First-principles data

LaRuRh<sub>2</sub>Ga<sub>4</sub> (R-3m, rhombohedral) by r2SCAN meta-GGA -> volume-normalised absorption cross-section of a small spherical particle in water over 400–700 nm 17 μm²/μm³, volume-normalised absorption cross-section of a small spherical particle in water over 700–1350 nm 5.9 μm²/μm³
C26H24Br2CoN4O8 (P-1) by r²SCAN+rVV10 -> atomic volume 10 Å^3/atom
a-AlNdO<sub>3</sub> deposited on 4H-SiC by r²SCAN with hybrid band edges (remark: a learned potential made the glass; 4f levels left out) -> VBO (barrier for holes from 4H-SiC into AlNdO<sub>3</sub>) 2.125 eV
UAu2Al (Pnma), (100) surface, ending in 2 Au over Al by r2SCAN meta-GGA -> surface relaxation Δz of the outer Au atoms (relative to the slab center, outward positive) -0.18 Å
amorphous Co<sub>77</sub>Ta<sub>5</sub>B<sub>18</sub> alloy (at.%) by r2SCAN meta-GGA (remark: a learned potential made the glass; this method failed its lab check) -> κ<sub>lat</sub> at T = 300 K 0.84 W/m-K
CaSc2Te4 (P2/m), electrons by HSE06 with spin–orbit coupling -> maximum PF/τ at 300 K with a Seebeck coefficient of at least 100 μV/K in magnitude 7.0 ×10¹⁰ W/(m K² s)
hexagonal BaHfSi3O9 (P-6c2), substitutional Al impurity at the Hf site by r²SCAN with HSE06 band edges (remark: further charges may be stable) -> emission linewidth at 300 K for electron capture by the 0 charge state 0.82 eV
Cd3Au3Ag2 (C2/m) by r²SCAN+SOC (remark: doubtful: it includes the strain energy of another functional's geometry) -> formation enthalpy -0.2 eV per atom
I-42d ZnSnP2(101) on I-42d ZnGeAs2(101), fit 3 by r²SCAN+rVV10 with HSE06 band edges (remark: not checked against measurements) -> valence-band edge of ZnSnP<sub>2</sub> above that of ZnGeAs<sub>2</sub> -0.46 eV, conduction-band edge of ZnSnP<sub>2</sub> above that of ZnGeAs<sub>2</sub> 0.23 eV
TiCrRhGa (F-43m, cubic) by r2SCAN meta-GGA -> Bader volume averaged over Ti sites 10.2 Å3, Bader volume averaged over Cr sites 12.9 Å3, Bader volume averaged over Rh sites 20.1 Å3, Bader volume averaged over Ga sites 14.7 Å3
L11 PtCu, at T = 300 K by r2SCAN meta-GGA (remark: metallic, and in good metals electrons carry most of the heat; the lattice part leaves out scattering by electrons, so may be too high) -> electronic heat conductivity λ<sub>e</sub> at 300 K by the Wiedemann–Franz–Lorenz law 220 W/m-K, κ<sub>ph</sub> 6.0 W/m-K, isotopically pure κ<sub>ph</sub> 6.0 W/m-K, lattice thermal conductivity at a grain size of 100 nm 4.6 W/m-K, lattice thermal diffusivity 2.0 mm²/s, isochoric volumetric heat capacity 2.92 MJ/(m³ K), anharmonic phonon linewidth as a percentage of phonon frequency (weighted by heat capacity) 2.8
Rb<sub>2</sub>SbB<sub>3</sub>O<sub>8</sub> (P2<sub>1</sub>/c, monoclinic), barium replacing rubidium, Wyckoff position 4e (0.21, 0.1, 0.42), at the chemical potential limit most favorable to the defect by r²SCAN with HSE06 band edges -> formation energy with the Fermi level at midgap 0.26 eV
Ca2MgS3 (P-3m1) by LDA+U -> directional harmonic mean hole mass ⟨1/m<sub>h</sub>*⟩⁻¹ 0.493 mₑ
B<sub>6</sub>O(10-11) [R-3m] on top of BiInO<sub>3</sub>(100) [Pna2<sub>1</sub>] by r²SCAN+rVV10 with HSE06 band edges -> valence-band edge of B<sub>6</sub>O above that of BiInO<sub>3</sub> 0.902 eV, conduction-band edge of B<sub>6</sub>O above that of BiInO<sub>3</sub> -0.133 eV
Sr(PF<sub>6</sub>)F (P-1, triclinic) by r2SCAN meta-GGA -> specific heat at constant volume at 298 K 0.662 J g⁻¹ K⁻¹
Ba2In3Sn (Pmm2) by r2SCAN meta-GGA -> DOS(E<sub>F</sub>) 0.39 per eV per atom
BaSrSiSe4 (P21/m) by r²SCAN+rVV10 -> effective mass of electrons 0.57 mₑ
In2CuTiS4 (Amm2) by TASK -> density of states within about 0.2 eV of the Fermi energy 0.529 states/eV per atom
eta-phase W<sub>3</sub>Co<sub>3</sub>C by r²SCAN with spin–orbit coupling -> orbital moment of W for a-axis magnetisation -0.029 Bohr magnetons
Sn3Ge11 (R3m) by r2SCAN meta-GGA -> atomic volume 25 Å^3/atom
ScCuTe<sub>2</sub> (P-42<sub>1</sub>m, tetragonal) by RS-DDH -> calculated direct band gap 0.756 eV
Hf5S5Se3Te2 (Cm), neutral Te-on-Se antisite (site 3 of 3), 30-atom cell by mBEEF -> calculated width of the largest electronic gap close to E<sub>F</sub> 0.269 eV, calculated HOMO-LUMO gap 0.269 eV
Ba<sub>2</sub>Ge (Pnma, orthorhombic), barium vacancy, crystallographic site 4c, frac. coords. [0.02, 0.25, 0.17] by r²SCAN with HSE06 band edges -> charge-state transition level (0/−) referenced to the VBM 0.01 eV, charge-state transition level (0/−) under the CBM 0.31 eV, charge-state transition level (−/2−) referenced to the VBM 0.02 eV, charge-state transition level (−/2−) under the CBM 0.29 eV
K<sub>3</sub>MgIr<sub>2</sub>O<sub>9</sub> (P6<sub>3</sub>/mmc, hexagonal) by r2SCAN meta-GGA -> DOS(E<sub>F</sub>) 0.19 per eV per atom